CuIrS4 (P2_1/c, #14) by DFT-r2SCAN → cell volume V (Z = 2) 189.1 Å³, volume per atom 15.76 Å³